DFT results

formula, space group, case, expt., functional, result
IrCo₄Ni₃ intermetallic, P3m1, -, -, PBEsol+DMFT, Sommerfeld coefficient γ 106.24 mJ/(mol K²)
IrNiIn4, P4/mmm, on the lattice of IrNiSn4, -, PBEsol+DMFT, Sommerfeld coefficient γ 6.222 mJ/(mol K²)
K2TlBr3, Immm, -, -, r²SCAN+rVV10, entropy of lattice vibrations at 50 K 72.6 J/(mol K); entropy of lattice vibrations at 100 K 153.0 J/(mol K); entropy of lattice vibrations at 200 K 249.6 J/(mol K); entropy of lattice vibrations at 298 K 307.8 J/(mol K); entropy of lattice vibrations at 600 K 411.6 J/(mol K); entropy of lattice vibrations at 1000 K 487.8 J/(mol K)
ScZrIn₃ intermetallic, P2₁/c, -, -, DFT (r2SCAN), formation energy relative to the convex hull 57 meV per atom; energy of cohesion 3.79 eV/atom; density of states at the Fermi level 0.57 per eV per atom; bare Sommerfeld coefficient 6.70 mJ/(mol K²); theoretical density 7.05 g cm⁻³
Ba₄SrCa intermetallic, P2/m, -, -, DFT (r2SCAN), energy of cohesion 2.01 eV/atom; density of states at the Fermi level 1.02 per eV per atom; bare Sommerfeld coefficient 14.40 mJ/(mol K²); theoretical density 3.16 g cm⁻³
TiAu₅Zn₄ intermetallic, Pmmm, -, -, DFT (r2SCAN), formation energy relative to the convex hull 15 meV per atom; energy of cohesion 3.05 eV/atom; density of states at the Fermi level 0.35 per eV per atom; bare Sommerfeld coefficient 8.2 mJ/(mol K²); theoretical density 13.52 g cm⁻³; formation energy per atom including spin-orbit coupling -0.296 eV/atom
MgPd8Ga2, C2/m, -, -, DFT (r2SCAN), formation energy relative to the convex hull 30 meV per atom; energy of cohesion 4.16 eV/atom; density of states at the Fermi level 0.35 per eV per atom; bare Sommerfeld coefficient 9.1 mJ/(mol K²); theoretical density 10.28 g cm⁻³
gallium aluminum selenide (GaAlSe₃), Cc, -, -, DFT (r2SCAN), average linear thermal expansion coefficient at 300 K 9.574 10⁻⁶/K; mean Gruneisen parameter ⟨γ⟩ (300 K) 0.616; Cp at 300 K 115.40 J/(mol K); standard entropy at 298.15 K 168.35 J/(mol K)
rhodium cadmium boride (Rh₃CdB), Pm3̄m, -, -, "r²SCAN, quasi-harmonic to first order, at constant pressure, with the electrons' part, if any", r2SCAN-calculated heat capacity Cp at 300 K 114.5 J/(mol K)
La3Pt2Ge4, C2/m, -, -, DFT (r2SCAN), formation energy relative to the convex hull 85 meV per atom; energy of cohesion 5.32 eV/atom; density of states at the Fermi level 0.49 per eV per atom; bare Sommerfeld coefficient 10.53 mJ/(mol K²); theoretical density 8.91 g cm⁻³; formation energy per atom including spin-orbit coupling -1.021 eV/atom
RbSF₅, Pnma, -, -, DFT (r2SCAN), entropy of lattice vibrations at 50 K 38.5 J/(mol K); entropy of lattice vibrations at 100 K 84.7 J/(mol K); entropy of lattice vibrations at 200 K 155.4 J/(mol K); entropy of lattice vibrations at 298 K 207.9 J/(mol K); entropy of lattice vibrations at 600 K 317.1 J/(mol K); entropy of lattice vibrations at 1000 K 403.2 J/(mol K)
In₄PAs₂Sb, P4̄m2, -, -, DFT (r2SCAN), lowest ω_opt(Γ) (< 0 if imaginary) 41.35 cm⁻¹; average linear thermal expansion coefficient at 300 K 5.485 10⁻⁶/K; mean Gruneisen parameter ⟨γ⟩ (300 K) 0.692; Cp at 300 K 189.60 J/(mol K); standard entropy at 298.15 K 304.88 J/(mol K)
titanium nickel nitride (Ti₃Ni₃N), Fd3̄m, -, -, DFT (r2SCAN), formation energy relative to the convex hull 33 meV per atom; energy of cohesion 5.55 eV/atom; density of states at the Fermi level 0.59 per eV per atom; bare Sommerfeld coefficient 9.66 mJ/(mol K²); theoretical density 6.74 g cm⁻³
LaRuSn₂ intermetallic, Cmcm, -, -, DFT (r2SCAN), formation energy relative to the convex hull 18 meV per atom; energy of cohesion 4.77 eV/atom; density of states at the Fermi level 0.51 per eV per atom; bare Sommerfeld coefficient 4.80 mJ/(mol K²); theoretical density 8.40 g cm⁻³; formation energy per atom including spin-orbit coupling -0.579 eV/atom
VSnS₂Se₂, P3̄m1, "biaxially strained by +2% in the (0001) plane, cell otherwise fixed", -, PBEsol+DMFT, Sommerfeld coefficient γ 33.960 mJ/(mol K²)
Mg₁₄GaBi intermetallic, Amm2, -, -, DFT (r2SCAN), formation energy relative to the convex hull 67 meV per atom; energy of cohesion 1.83 eV/atom; density of states at the Fermi level 0.34 per eV per atom; bare Sommerfeld coefficient 12.8 mJ/(mol K²); theoretical density 2.84 g cm⁻³; formation energy per atom including spin-orbit coupling -0.009 eV/atom
gallium zirconium selenide (GaZrSe), I4/mmm, -, -, DFT (r2SCAN), formation energy relative to the convex hull 48 meV per atom; energy of cohesion 4.75 eV/atom; density of states at the Fermi level 0.40 per eV per atom; bare Sommerfeld coefficient 2.82 mJ/(mol K²); theoretical density 6.91 g cm⁻³
Zn (zinc), P6₃/mmc, -, "Zn (hcp, P63/mmc): cohesive energy = 130.5 kJ/mol (atomization enthalpy at 298 K), Sommerfeld coefficient = 0.66 mJ/(mol K²); Zn (phase not stated): density = 7.1 g/cm³ (solid phase)", DFT (r2SCAN), formation energy relative to the convex hull 9 meV per atom; energy of cohesion 1.46 eV/atom; density of states at the Fermi level 0.19 per eV per atom; bare Sommerfeld coefficient 0.45 mJ/(mol K²); theoretical density 7.40 g cm⁻³
titanium vanadium oxide (Ti₂VO₄), Fdd2, "(100) facet, film thickness 4.7 Å", -, PBEsol+DMFT, Sommerfeld coefficient γ 18.333 mJ/(mol K²)
Nb2MnIr3, P2/m, -, -, PBEsol+DMFT, Sommerfeld coefficient γ 29.772 mJ/(mol K²)
Mg₅Ni intermetallic, P4/mmm, "(110) facet, film thickness 4.4 Å", -, PBEsol+DMFT, Sommerfeld coefficient γ 9.120 mJ/(mol K²)
TiCr₅Ga₂ intermetallic, P4̄m2, -, -, DFT (r2SCAN), formation energy relative to the convex hull 125 meV per atom; energy of cohesion 3.53 eV/atom; density of states at the Fermi level 0.43 per eV per atom; bare Sommerfeld coefficient 8.08 mJ/(mol K²); theoretical density 6.44 g cm⁻³
V₃W₅ intermetallic, Im3̄m, -, -, PBEsol+DMFT, Sommerfeld coefficient γ 10.432 mJ/(mol K²)
NbNi4, R-3m, -, -, PBEsol+DMFT, Sommerfeld coefficient γ 54.10 mJ/(mol K²)